CaAl2C2 (P-3m1), holes by r²SCAN + SOC (remark: The undoped crystal's own electrons and holes change the coefficient by 10 μV/K or more up to 10¹⁸ per cm³ at 900 K, and the second set's often at heavier doping and lower temperature too. Those values hang on the gap, and on giving electrons and holes the same relaxation time. r2SCAN usually makes a gap too narrow. HSE06 gives these bands a gap of 1.59 eV) → maximum power factor divided by relaxation time at 300 K 18 ×10¹⁰ W/(m K² s), maximum power factor divided by relaxation time at 600 K 51 ×10¹⁰ W/(m K² s), maximum power factor divided by relaxation time at 900 K 83 ×10¹⁰ W/(m K² s)
AgZnInSe3 (Cm), electrons by r²SCAN + SOC (remark: The undoped crystal's own electrons and holes change the coefficient by 10 μV/K or more up to 10¹⁸ per cm³ at 600 K and up to 10¹⁸ at 900 K, and the second set's often at heavier doping and lower temperature too. Those values hang on the gap, and on giving electrons and holes the same relaxation time. r2SCAN usually makes a gap too narrow. HSE06 gives these bands a gap of 0.93 eV) → maximum power factor divided by relaxation time at 300 K 1.1 ×10¹⁰ W/(m K² s), maximum power factor divided by relaxation time at 600 K 3.0 ×10¹⁰ W/(m K² s), maximum power factor divided by relaxation time at 900 K 5.5 ×10¹⁰ W/(m K² s)
Rh2(SO4)3 (R-3), electrons by HSE06 + SOC (remark: The electrons are so heavy that they may hop rather than move in bands, which the calculation assumes) → maximum power factor divided by relaxation time at 300 K 11 ×10¹⁰ W/(m K² s), maximum power factor divided by relaxation time at 600 K 11 ×10¹⁰ W/(m K² s), maximum power factor divided by relaxation time at 900 K 9.7 ×10¹⁰ W/(m K² s)
Ba2SnSbP (P2_1/m, no. 11), n-type carriers by HSE06 + SOC → highest power factor normalised by the relaxation time at 600 K with a Seebeck coefficient of magnitude no less than 100 microvolts per K 8.5 ×10¹⁰ W/(m K² s), highest power factor normalised by the relaxation time at 900 K with a Seebeck coefficient of magnitude no less than 100 microvolts per K 19 ×10¹⁰ W/(m K² s)
InAl7N8 (Cm, no. 8), positive charge carriers (holes) by HSE06 + SOC → maximum power factor divided by relaxation time at 300 K 17 ×10¹⁰ W/(m K² s), maximum power factor divided by relaxation time at 600 K 42 ×10¹⁰ W/(m K² s), maximum power factor divided by relaxation time at 900 K 55 ×10¹⁰ W/(m K² s)
SrB2O4 (Pbcn), electrons by HSE06 + SOC → maximum power factor divided by relaxation time at 300 K 3.1 ×10¹⁰ W/(m K² s), maximum power factor divided by relaxation time at 600 K 9.0 ×10¹⁰ W/(m K² s), maximum power factor divided by relaxation time at 900 K 15 ×10¹⁰ W/(m K² s)
Mg3MoN4 (Pmn2_1, no. 31), positive charge carriers (holes) by HSE06 + SOC → maximum power factor divided by relaxation time at 300 K 19 ×10¹⁰ W/(m K² s), maximum power factor divided by relaxation time at 600 K 35 ×10¹⁰ W/(m K² s), maximum power factor divided by relaxation time at 900 K 41 ×10¹⁰ W/(m K² s)
Sc2HfS5 (Cmcm), electrons by HSE06 + SOC → highest power factor normalised by the relaxation time at 300 K with a Seebeck coefficient of magnitude no less than 100 microvolts per K 5.9 ×10¹⁰ W/(m K² s)
δ-Y2S3 (P2_1/m, no. 11), n-type carriers by r²SCAN + SOC → maximum power factor divided by relaxation time at 300 K 3.3 ×10¹⁰ W/(m K² s), maximum power factor divided by relaxation time at 600 K 8.3 ×10¹⁰ W/(m K² s), maximum power factor divided by relaxation time at 900 K 14 ×10¹⁰ W/(m K² s)
Cu2HgGeSeS3 (Cm, no. 8), n-type carriers by HSE06 + SOC → highest power factor normalised by the relaxation time at 600 K with a Seebeck coefficient of magnitude no less than 100 microvolts per K 3.8 ×10¹⁰ W/(m K² s), highest power factor normalised by the relaxation time at 900 K with a Seebeck coefficient of magnitude no less than 100 microvolts per K 9.9 ×10¹⁰ W/(m K² s)
In2(CN2)3 (R-3c, no. 167), n-type carriers by HSE06 + SOC → maximum power factor divided by relaxation time at 300 K 4.6 ×10¹⁰ W/(m K² s), maximum power factor divided by relaxation time at 600 K 13 ×10¹⁰ W/(m K² s), maximum power factor divided by relaxation time at 900 K 23 ×10¹⁰ W/(m K² s)
CaP2N4 (Cc, no. 9), positive charge carriers (holes) by r²SCAN + SOC → maximum power factor divided by relaxation time at 300 K 15 ×10¹⁰ W/(m K² s), maximum power factor divided by relaxation time at 600 K 31 ×10¹⁰ W/(m K² s), maximum power factor divided by relaxation time at 900 K 38 ×10¹⁰ W/(m K² s)
Cu2TiTe3 (C2/m, no. 12), n-type carriers by HSE06 + SOC → maximum power factor divided by relaxation time at 300 K 8.9 ×10¹⁰ W/(m K² s), maximum power factor divided by relaxation time at 600 K 18 ×10¹⁰ W/(m K² s), maximum power factor divided by relaxation time at 900 K 24 ×10¹⁰ W/(m K² s)
brannerite CdV2O6, n-type carriers by HSE06 + SOC → maximum power factor divided by relaxation time at 300 K 25 ×10¹⁰ W/(m K² s), maximum power factor divided by relaxation time at 600 K 41 ×10¹⁰ W/(m K² s), maximum power factor divided by relaxation time at 900 K 45 ×10¹⁰ W/(m K² s)
TaNiAs (Pnma, no. 62), positive charge carriers (holes) by r²SCAN + SOC (remark: The undoped crystal's own electrons and holes change the coefficient by 10 μV/K or more up to 10²¹ per cm³ at 300 K, up to 10²¹ at 600 K and up to 10²¹ at 900 K, and the second set's often at heavier doping and lower temperature too. Those values hang on the overlap, and on giving electrons and holes the same relaxation time. r2SCAN can close a real gap. HSE06 gives these bands no gap) → maximum power factor divided by relaxation time at 300 K 22 ×10¹⁰ W/(m K² s), maximum power factor divided by relaxation time at 600 K 41 ×10¹⁰ W/(m K² s), maximum power factor divided by relaxation time at 900 K 31 ×10¹⁰ W/(m K² s)
Ag2HgGeTeS3 (Cm, no. 8), n-type carriers by HSE06 + SOC → highest power factor normalised by the relaxation time at 600 K with a Seebeck coefficient of magnitude no less than 100 microvolts per K 4.1 ×10¹⁰ W/(m K² s), highest power factor normalised by the relaxation time at 900 K with a Seebeck coefficient of magnitude no less than 100 microvolts per K 8.1 ×10¹⁰ W/(m K² s)
KOH (P2_1/c, no. 14), positive charge carriers (holes) by HSE06 + SOC → maximum power factor divided by relaxation time at 300 K 11 ×10¹⁰ W/(m K² s), maximum power factor divided by relaxation time at 600 K 17 ×10¹⁰ W/(m K² s), maximum power factor divided by relaxation time at 900 K 20 ×10¹⁰ W/(m K² s)
matlockite-type TbOCl, positive charge carriers (holes) by HSE → maximum power factor divided by relaxation time at 300 K 32 ×10¹⁰ W/(m K² s), maximum power factor divided by relaxation time at 600 K 70 ×10¹⁰ W/(m K² s), maximum power factor divided by relaxation time at 900 K 90 ×10¹⁰ W/(m K² s)
ScSnNbO6 (P42nm), holes by r²SCAN + SOC → maximum power factor divided by relaxation time at 300 K 5.6 ×10¹⁰ W/(m K² s), maximum power factor divided by relaxation time at 600 K 14 ×10¹⁰ W/(m K² s), maximum power factor divided by relaxation time at 900 K 23 ×10¹⁰ W/(m K² s)
Ag2Ga2Te3Se (C2, no. 5), positive charge carriers (holes) by HSE06 + SOC → highest power factor normalised by the relaxation time at 300 K with a Seebeck coefficient of magnitude no less than 100 microvolts per K 4.4 ×10¹⁰ W/(m K² s), highest power factor normalised by the relaxation time at 600 K with a Seebeck coefficient of magnitude no less than 100 microvolts per K 18 ×10¹⁰ W/(m K² s)
MgCdTe2 (P3m1, no. 156), n-type carriers by r²SCAN + SOC → maximum power factor divided by relaxation time at 300 K 1.5 ×10¹⁰ W/(m K² s), maximum power factor divided by relaxation time at 600 K 4.1 ×10¹⁰ W/(m K² s), maximum power factor divided by relaxation time at 900 K 7.9 ×10¹⁰ W/(m K² s)
La2HfO5 (C2/c), holes by r²SCAN + SOC → maximum power factor divided by relaxation time at 300 K 17 ×10¹⁰ W/(m K² s), maximum power factor divided by relaxation time at 600 K 23 ×10¹⁰ W/(m K² s), maximum power factor divided by relaxation time at 900 K 25 ×10¹⁰ W/(m K² s)
CuGaSeS (Cc, no. 9), positive charge carriers (holes) by r²SCAN + SOC (remark: The undoped crystal's own electrons and holes change the coefficient by 10 μV/K or more up to 10¹⁸ per cm³ at 900 K, and the second set's often at heavier doping and lower temperature too. Those values hang on the gap, and on giving electrons and holes the same relaxation time. r2SCAN usually makes a gap too narrow. HSE06 gives these bands a gap of 1.72 eV) → maximum power factor divided by relaxation time at 300 K 14 ×10¹⁰ W/(m K² s), maximum power factor divided by relaxation time at 600 K 40 ×10¹⁰ W/(m K² s), maximum power factor divided by relaxation time at 900 K 63 ×10¹⁰ W/(m K² s)
BaZnS2 (Pnma), electrons by HSE06 + SOC → highest power factor normalised by the relaxation time at 600 K with a Seebeck coefficient of magnitude no less than 100 microvolts per K 8.9 ×10¹⁰ W/(m K² s), highest power factor normalised by the relaxation time at 900 K with a Seebeck coefficient of magnitude no less than 100 microvolts per K 20 ×10¹⁰ W/(m K² s)